Simulation summary

According to r2SCAN+U, Sr2FeO3 (Immm) (temp. 600 K) has a κL along a in a single 100 nm grain of 2.3 W/(m·K), a b-axis κph within one 100 nm crystallite of 3.1 W/(m·K) and a c-axis lattice thermal conductivity of a single 100 nm grain of 2.6 W/(m·K).

According to r2SCAN meta-GGA, YZr2Zn9 (R-3m) has a G of 59.1 GPa, a Young's modulus (Y) of 149 GPa, a Poisson's ratio (μ) of 0.26, a ρ of 7.21 g/cm^3, a bulk modulus of elasticity of 103 GPa and a universal elastic anisotropy (AU) of 0.05.